Calculated properties

Crystal & Space group & Functional & Result & lab value \\
\hline
MnCo2NiGa4 & R-3m & r2SCAN & plasma frequency 5.69 eV; rms Fermi velocity 7.43 ×10⁵ m/s; resistivity times mean free path 12.5 ×10⁻¹⁶ Ω m²; lowest plasma frequency 5.35 eV; highest plasma frequency 5.86 eV; resistivity times mean free path along best axis 11.6 ×10⁻¹⁶ Ω m² & - \\
tetragonal Ti₁₂PdAl₃ & P4/mmm, tetragonal & r2SCAN & plasma frequency 2.28 eV; rms Fermi velocity 1.82 ×10⁵ m/s; lowest plasma frequency 1.87 eV; highest plasma frequency 2.46 eV & - \\
monoclinic Ca₄LaPd₂ & P2₁/m, monoclinic & r2SCAN & plasma frequency 2.30 eV; rms Fermi velocity 2.67 ×10⁵ m/s; resistivity times mean free path 26.9 ×10⁻¹⁶ Ω m²; lowest plasma frequency 2.05 eV; highest plasma frequency 2.63 eV; resistivity times mean free path along best axis 21.3 ×10⁻¹⁶ Ω m² & - \\
Y2AlSn & Amm2 & r2SCAN & plasma frequency 3.17 eV; rms Fermi velocity 3.95 ×10⁵ m/s; resistivity times mean free path 20.5 ×10⁻¹⁶ Ω m²; lowest plasma frequency 1.67 eV; highest plasma frequency 4.44 eV; resistivity times mean free path along best axis 10.5 ×10⁻¹⁶ Ω m² & - \\
rhombohedral La₂Y & R-3m, rhombohedral & r2SCAN & plasma frequency 3.18 eV; rms Fermi velocity 3.44 ×10⁵ m/s; resistivity times mean free path 18.1 ×10⁻¹⁶ Ω m²; lowest plasma frequency 3.10 eV; highest plasma frequency 3.35 eV; resistivity times mean free path along best axis 17.0 ×10⁻¹⁶ Ω m² & - \\
orthorhombic Y₂Zn₄Al₃ & Cmce, orthorhombic & r2SCAN & plasma frequency 3.69 eV; rms Fermi velocity 4.56 ×10⁵ m/s; resistivity times mean free path 17.9 ×10⁻¹⁶ Ω m²; lowest plasma frequency 2.75 eV; highest plasma frequency 4.52 eV; resistivity times mean free path along best axis 12.5 ×10⁻¹⁶ Ω m² & - \\
monoclinic Ag₄ZnGa₅ & C2/m, monoclinic & r2SCAN & plasma frequency 6.71 eV; rms Fermi velocity 10.4 ×10⁵ m/s; resistivity times mean free path 11.9 ×10⁻¹⁶ Ω m²; lowest plasma frequency 5.93 eV; highest plasma frequency 7.34 eV; resistivity times mean free path along best axis 10.3 ×10⁻¹⁶ Ω m² & - \\
orthorhombic ordered In₁.₅Ga₄.₅Sn & Immm, orthorhombic & r2SCAN & plasma frequency 5.98 eV; rms Fermi velocity 9.19 ×10⁵ m/s; resistivity times mean free path 13.4 ×10⁻¹⁶ Ω m²; lowest plasma frequency 4.88 eV; highest plasma frequency 6.59 eV; resistivity times mean free path along best axis 11.3 ×10⁻¹⁶ Ω m² & - \\
orthorhombic RhPd₂Pt₅ & Fmmm, orthorhombic & r2SCAN & plasma frequency 6.09 eV; rms Fermi velocity 4.33 ×10⁵ m/s; resistivity times mean free path 6.81 ×10⁻¹⁶ Ω m²; lowest plasma frequency 5.95 eV; highest plasma frequency 6.29 eV; resistivity times mean free path along best axis 6.53 ×10⁻¹⁶ Ω m² & - \\
orthorhombic TiFeAs & Pnma, orthorhombic & r2SCAN & plasma frequency 2.01 eV; rms Fermi velocity 2.11 ×10⁵ m/s; resistivity times mean free path 28.0 ×10⁻¹⁶ Ω m²; lowest plasma frequency 1.91 eV; highest plasma frequency 2.18 eV; resistivity times mean free path along best axis 23.8 ×10⁻¹⁶ Ω m² & - \\
hexagonal ScPd₂Ga & P6₃/mmc, hexagonal & r2SCAN & plasma frequency 5.10 eV; rms Fermi velocity 5.06 ×10⁵ m/s; resistivity times mean free path 10.4 ×10⁻¹⁶ Ω m²; lowest plasma frequency 4.07 eV; highest plasma frequency 5.54 eV; resistivity times mean free path along best axis 8.97 ×10⁻¹⁶ Ω m² & - \\
CsYbS2 & P63/mmc & r2SCAN+rVV10 & plasma frequency 0.58 eV; rms Fermi velocity 0.95 ×10⁵ m/s; resistivity times mean free path 185 ×10⁻¹⁶ Ω m²; lowest plasma frequency 0.06 eV; highest plasma frequency 0.71 eV; resistivity times mean free path along best axis 125 ×10⁻¹⁶ Ω m² & - \\
rhombohedral V₃Ru₄Cu & R-3m, rhombohedral & r2SCAN & plasma frequency 2.40 eV; rms Fermi velocity 3.24 ×10⁵ m/s; resistivity times mean free path 30.8 ×10⁻¹⁶ Ω m²; lowest plasma frequency 2.40 eV; highest plasma frequency 2.41 eV; resistivity times mean free path along best axis 29.1 ×10⁻¹⁶ Ω m² & - \\
tetragonal MgNb₄Pt₅ & P4/mmm, tetragonal & r2SCAN & plasma frequency 5.23 eV; rms Fermi velocity 6.39 ×10⁵ m/s; resistivity times mean free path 12.4 ×10⁻¹⁶ Ω m²; lowest plasma frequency 3.52 eV; highest plasma frequency 5.91 eV; resistivity times mean free path along best axis 9.93 ×10⁻¹⁶ Ω m² & - \\
cubic LaB₆ & Pm-3m, cubic & r2SCAN & plasma frequency 5.42 eV; rms Fermi velocity 10.0 ×10⁵ m/s; resistivity times mean free path 17.4 ×10⁻¹⁶ Ω m² & plasma energy 4.3 eV \\
orthorhombic CaAg₃ & Pmmn, orthorhombic & r2SCAN & plasma frequency 5.88 eV; rms Fermi velocity 8.96 ×10⁵ m/s; resistivity times mean free path 13.3 ×10⁻¹⁶ Ω m²; lowest plasma frequency 5.47 eV; highest plasma frequency 6.38 eV; resistivity times mean free path along best axis 11.6 ×10⁻¹⁶ Ω m² & - \\
cubic ScHfIrPd & F-43m, cubic & r2SCAN & plasma frequency 4.95 eV; rms Fermi velocity 5.36 ×10⁵ m/s; resistivity times mean free path 11.6 ×10⁻¹⁶ Ω m² & - \\
Tl3InNp2S6 & C2/m & r2SCAN+rVV10 & plasma frequency 0.25 eV; rms Fermi velocity 1.88 ×10⁵ m/s; lowest plasma frequency 0.11 eV; highest plasma frequency 0.30 eV; spin polarisation of current 100 % & - \\
trigonal Pd₃Au₂Bi & P-3m1, trigonal & r2SCAN & plasma frequency 5.24 eV; rms Fermi velocity 6.76 ×10⁵ m/s; resistivity times mean free path 12.9 ×10⁻¹⁶ Ω m²; lowest plasma frequency 4.60 eV; highest plasma frequency 5.53 eV; resistivity times mean free path along best axis 11.9 ×10⁻¹⁶ Ω m² & - \\
orthorhombic La₂Rh₂PtSi₃ & Amm2, orthorhombic & r2SCAN & plasma frequency 3.24 eV; rms Fermi velocity 4.30 ×10⁵ m/s; resistivity times mean free path 21.4 ×10⁻¹⁶ Ω m²; lowest plasma frequency 2.86 eV; highest plasma frequency 3.46 eV; resistivity times mean free path along best axis 18.3 ×10⁻¹⁶ Ω m² & - \\
orthorhombic YMnCo & Imma, orthorhombic & r2SCAN & plasma frequency 3.21 eV; rms Fermi velocity 3.18 ×10⁵ m/s; resistivity times mean free path 17.7 ×10⁻¹⁶ Ω m²; lowest plasma frequency 2.92 eV; highest plasma frequency 3.51 eV; resistivity times mean free path along best axis 14.0 ×10⁻¹⁶ Ω m² & - \\
tetragonal ZrNiP₂ & P4/nmm, tetragonal & r2SCAN & plasma frequency 3.73 eV; rms Fermi velocity 5.72 ×10⁵ m/s; resistivity times mean free path 21.7 ×10⁻¹⁶ Ω m²; lowest plasma frequency 2.13 eV; highest plasma frequency 4.32 eV; resistivity times mean free path along best axis 16.4 ×10⁻¹⁶ Ω m² & - \\
tetragonal FeNi₂Pt₆ & P4₂/mnm, tetragonal & r2SCAN & plasma frequency 4.64 eV; rms Fermi velocity 4.46 ×10⁵ m/s; resistivity times mean free path 11.3 ×10⁻¹⁶ Ω m²; lowest plasma frequency 4.46 eV; highest plasma frequency 4.73 eV; resistivity times mean free path along best axis 11.0 ×10⁻¹⁶ Ω m² & - \\
PaCo2Ni & P4/mmm & r2SCAN & plasma frequency 4.08 eV; rms Fermi velocity 3.73 ×10⁵ m/s; resistivity times mean free path 14.6 ×10⁻¹⁶ Ω m²; lowest plasma frequency 3.92 eV; highest plasma frequency 4.16 eV; resistivity times mean free path along best axis 14.2 ×10⁻¹⁶ Ω m² & - \\
monoclinic PtTe₂Se₂ & C2/m, monoclinic & r2SCAN+rVV10 & plasma frequency 2.17 eV; rms Fermi velocity 4.72 ×10⁵ m/s; resistivity times mean free path 52.7 ×10⁻¹⁶ Ω m²; lowest plasma frequency 1.53 eV; highest plasma frequency 2.44 eV; resistivity times mean free path along best axis 42.2 ×10⁻¹⁶ Ω m² & - \\
monoclinic Sc₂HfNbN₄ & P2/m, monoclinic & r2SCAN & plasma frequency 5.64 eV; rms Fermi velocity 6.69 ×10⁵ m/s; resistivity times mean free path 11.0 ×10⁻¹⁶ Ω m²; lowest plasma frequency 4.94 eV; highest plasma frequency 6.22 eV; resistivity times mean free path along best axis 9.54 ×10⁻¹⁶ Ω m² & - \\
tetragonal Ti₄FeIr₅ & P4/mmm, tetragonal & r2SCAN & plasma frequency 4.52 eV; rms Fermi velocity 3.90 ×10⁵ m/s; resistivity times mean free path 9.89 ×10⁻¹⁶ Ω m²; lowest plasma frequency 2.31 eV; highest plasma frequency 5.29 eV; resistivity times mean free path along best axis 7.36 ×10⁻¹⁶ Ω m² & - \\
tetragonal Li₃Pt₂P & I4₁/amd, tetragonal & r2SCAN & plasma frequency 3.86 eV; rms Fermi velocity 5.67 ×10⁵ m/s; resistivity times mean free path 19.9 ×10⁻¹⁶ Ω m²; lowest plasma frequency 3.09 eV; highest plasma frequency 4.19 eV; resistivity times mean free path along best axis 16.9 ×10⁻¹⁶ Ω m² & - \\
monoclinic Ca₆IrAu₂ & P2₁/c, monoclinic & r2SCAN & plasma frequency 2.32 eV; rms Fermi velocity 3.67 ×10⁵ m/s; resistivity times mean free path 36.3 ×10⁻¹⁶ Ω m²; lowest plasma frequency 1.79 eV; highest plasma frequency 2.65 eV; resistivity times mean free path along best axis 28.6 ×10⁻¹⁶ Ω m² & - \\
tetragonal La₅AlSe₄ & I4/m, tetragonal & r2SCAN+rVV10 & plasma frequency 3.00 eV; rms Fermi velocity 5.00 ×10⁵ m/s; resistivity times mean free path 28.2 ×10⁻¹⁶ Ω m²; lowest plasma frequency 2.76 eV; highest plasma frequency 3.44 eV; resistivity times mean free path along best axis 22.1 ×10⁻¹⁶ Ω m² & - \\
cubic Ba₂MgSbO₆ & Fm-3m, cubic & r2SCAN & plasma frequency 1.63 eV; rms Fermi velocity 1.54 ×10⁵ m/s; resistivity times mean free path 31.8 ×10⁻¹⁶ Ω m²; spin polarisation of current -100 % & - \\
cubic YCu₂Al & Fm-3m, cubic & r2SCAN & plasma frequency 4.99 eV; rms Fermi velocity 6.81 ×10⁵ m/s; resistivity times mean free path 13.9 ×10⁻¹⁶ Ω m² & - \\